Simulation summary

compound	symmetry	theory	result
PbSi2CGe2	P3m1	DFT (PBEsol)	unit cell volume 109.0 Å³; number of formula units Z 1; volume per atom 18.17 Å³
BaCN2	R-3m	r2SCAN+rVV10	cell volume V (hexagonal axes) 242.0 Å³; number of atoms in the cell 12
InGa6P3As4	R3m	PET-OMAD-S+D3(BJ) (machine-learned potential)	unit-cell volume (hexagonal axes, Z = 3) 909.6 Å³; volume per atom 21.66 Å³
Fe3Zn3As4	Pmmn	r2SCAN+rVV10	conventional cell volume 370.6 Å³; number of formula units Z 2; volume per atom 18.53 Å³
Ba3Cr2S6	I4/mmm	DFT (PBEsol)	unit cell volume 527.2 Å³; number of formula units Z 2
La3Al2TiO9	C2/m	r2SCAN+U	volume of the unit cell 341.4 Å³; number of atoms in the cell 30; volume per atom 11.38 Å³
CaZn2As2	P-3m1	PET-OMAD-S (machine-learned potential)	volume of the conventional unit cell 101.8 Å³; number of atoms in the cell 5; volume per atom 20.36 Å³
TcCl4	Cmmm	r2SCAN+rVV10	unit cell volume 236.7 Å³; number of atoms in the cell 10; volume per atom 23.67 Å³
AgAu3Sb	C2/c	DFT-LDA	unit cell volume (20 atoms) 361.7 Å³; volume per atom 18.08 Å³
Ag2O	Pnma	DFT (PBEsol)	conventional cell volume (12 atoms) 166.2 Å³; volume per atom 13.85 Å³
MgCoCu2B	P4/mmm	r2SCAN meta-GGA	volume of the conventional unit cell 59.10 Å³; number of formula units Z 1
MnCrIr2O5F3	Pmn21	r2SCAN meta-GGA	cell volume V (Z = 2) 266.6 Å³
Mg2Ni3PdAl2	I4mm	HSE06 hybrid DFT	unit cell volume 214.3 Å³; number of formula units Z 2; volume per atom 13.40 Å³
W3Ge2Si4	Fmm2	DFT (PBEsol)	unit-cell volume (Z = 4) 501.1 Å³
Sr4PbS5	I4/m	rev-vdW-DF2	unit-cell volume 552.7 Å³; number of atoms in the cell 20; volume per atom 27.64 Å³
Sc6TeSSe	Cm	r2SCAN meta-GGA	cell volume (18 atoms) 385.8 Å³
antiperovskite Mn3GaC	-	WC	cell volume 53.91 Å³; number of atoms in the cell 5; volume per atom 10.78 Å³
NiCr4Te4	P-43m	r2SCAN meta-GGA	unit cell volume (9 atoms) 198.0 Å³
Mg6TiO8	Fm-3m	CAM-B3LYP	unit cell volume (Z = 4) 594.0 Å³; volume per atom 9.899 Å³
LiCuHgHfO4	P2/m	HSE06 hybrid DFT	cell volume V 106.7 Å³; number of atoms in the cell 8
TiW	P21/m	r2SCAN meta-GGA	volume of the unit cell (12 atoms) 193.9 Å³
K3In4Bi4	C2/m	r2SCAN+rVV10	cell volume V 797.5 Å³; number of atoms in the cell 22; volume per atom 36.25 Å³
ZnTaF6	R-3m	HSE06 hybrid DFT	volume of the unit cell (hexagonal axes, 48 atoms) 1035 Å³
PtSi	Pm-3m	r2SCAN meta-GGA	volume of the conventional unit cell (2 atoms) 28.53 Å³